{"formula": "Hf6IrN", "sg": "P-1", "xc": "r²SCAN", "free-carrier plasma frequency [eV]": 2.50, "rms Fermi velocity ⟨v_F²⟩^(1/2) [×10⁵ m/s]": 3.10, "ρλ [×10⁻¹⁶ Ω m²]": 26.3, "minimum plasma frequency [eV]": 1.97, "largest principal value of ωp [eV]": 2.95, "resistivity × MFP along the best axis [×10⁻¹⁶ Ω m²]": 20.5}